DFT results

band alignment in G0W0 (on r²SCAN's bands) gives the (10-14) surface plane of N2 Sc1 Y1 (space group R-3m, No. 166) a G0W0 ionization potential of the most stable surface of 4.13 eV and a surface G0W0 electron affinity of 3.11 eV.
band alignment in G0W0 (on r²SCAN's bands) gives the (01-11) surface of BaSr2MgSi2O8 (space group P-3m1) (remark: about 2.4 eV more on a face of like energy) a G0W0 ionization potential of the most stable surface of 5.79 eV and a surface G0W0 electron affinity of -2.14 eV.